Within r²SCAN+rVV10, cobalt antimony sulfide (P2_1/c) is found to have a total spin moment of 0.00 μB/formula unit.
Within r²SCAN+U+rVV10, Mg4Ni3O8 (I4/mmm) is found to have a total spin moment of 0.00 μB/formula unit.
cubic LaFeO3 (Pm-3m) was studied in DFT-r2SCAN (remark: another spin order may be lower), where its total spin moment equals 4.09 μB/formula unit.
Within DFT-r2SCAN, CeRhSb (Pnma) is found to have a total spin moment of 0.00 μB/formula unit.
AgRuTaO5 (Pca2_1) was studied in DFT-r2SCAN, where its total spin moment equals 0.00 μB/formula unit.
RbOH·2H2O (Pmc2_1) was studied in r²SCAN+rVV10, where its total spin moment equals 0.00 μB/formula unit.
SrLaTiMoO6 (Pc) was studied in DFT-r2SCAN, where its total spin moment equals 0.00 μB/formula unit.
Within DFT-r2SCAN, K2NaAlP2 (Ibam) is found to have a total spin moment of 0.00 μB/formula unit.
Within r²SCAN0, Y16Al15TiO48 (P-1) (remark: the magnetic order is undecided) is found to have a total spin moment of 1.00 μB/formula unit.
Within DFT-PBEsol, CaRu2ZrO6 (R32) (remark: another spin order may be lower) is found to have a total spin moment of 1.85 μB/formula unit.
RbCrSe2 (R3m) was studied in BLYP, where its total spin moment equals 3.0 μB/formula unit.
Within DFT-r2SCAN, Co3Sn2S2 (R-3m) is found to have a total spin moment of 1.00 μB/formula unit.